Simulation summary

DFT-HSE06 run on CuAu-ordered GaAlN₂ (P4̄m2, No. 115), nitrogen vacancy defect finished: (0/−1) thermodynamic transition level above the valence band edge = 4.01 eV, (0/−1) thermodynamic transition level below the conduction band edge = 0.16 eV
DD-RSH-CAM run on clinopyroxene MgGeO3 (C2/c), interstitial Ge (remark: further charges may be stable) finished: (+4/+2) thermodynamic transition level above the valence band edge = 3.15 eV, (+4/+2) thermodynamic transition level below the conduction band edge = 3.48 eV, (+2/0) thermodynamic transition level above the valence band edge = 4.67 eV, (+2/0) thermodynamic transition level below the conduction band edge = 1.97 eV
PBE0 run on A-La₂O₃, substitutional zirconium impurity at the lanthanum site adjacent to interstitial oxygen finished: (+2/+1) thermodynamic transition level above the valence band edge = 0.92 eV, (+1/−1) thermodynamic transition level above the valence band edge = 2.31 eV
r²SCAN with HSE06 band edges run on MgZrN₂ (I4₁/amd, No. 141), interstitial nitrogen (remark: further charges may be stable) finished: (+3/+2) thermodynamic transition level above the valence band edge = 0.39 eV, (+3/+2) thermodynamic transition level below the conduction band edge = 1.21 eV, (+2/+1) thermodynamic transition level above the valence band edge = 0.65 eV, (+2/+1) thermodynamic transition level below the conduction band edge = 0.95 eV, (+1/0) thermodynamic transition level above the valence band edge = 0.81 eV, (+1/0) thermodynamic transition level below the conduction band edge = 0.79 eV